Simulation summary

Calculations on ZrCoBi(110)/dicopper tin trisulfide (010) with r2SCAN+rVV10 yield a work of separation of 2.00 J/m², a shortest distance across of 2.28 Å and an interface dipole of -1.12 eV.

Calculations on triclinic AgCrF6 (silver chromium fluoride) (space group P-1) with r2SCAN+U yield an elastic constant (C45) of -1.4 GPa, an elastic constant (C46) of 7.2 GPa and an elastic constant (C56) of 15.0 GPa.

Calculations on FeSi-type ruthenium monosilicide (+1% strain along the [110] axis, no transverse cell relaxation) with DFT-PBEsol yield a lowest optical phonon at the zone centre (negative if imaginary) of 162.0 cm⁻¹.

Calculations on copper tantalum sulfide (110) with an yttrium scandate (100) overlayer with r2SCAN+rVV10 with HSE06 band edges yield a valence offset (film less substrate) of -1.53 eV and a conduction offset (film less substrate) of 1.92 eV.

With r2SCAN+rVV10 with HSE06 band edges, we obtain for Co(Mg) in orthorhombic ordered Mg0.5Zn0.5Se (space group Pmn2_1) (defect formation energy minimized over growth conditions) a formation energy with Fermi level in mid gap of 0.14 eV.

With DFT-r2SCAN, we obtain for RbTlSe (space group R3m) a lowest optical phonon at the zone centre (negative if imaginary) of 63.30 cm⁻¹, a mean electronic relative permittivity of 5.340 and a long-wavelength refractive index (mean over directions) of 2.311.

With DFT-r2SCAN, we obtain for orthorhombic LaCo5Si3 (lanthanum cobalt silicide) (space group Cmcm) an energy of formation of -0.46 eV/atom.

With r2SCAN+rVV10, we obtain for monoclinic Cs3PrY2Se6 (cesium praseodymium yttrium selenide) (space group C2/m) (remark: 4f levels left out) an energy above hull of 4 meV/atom and a density of 5.01 g/cm³.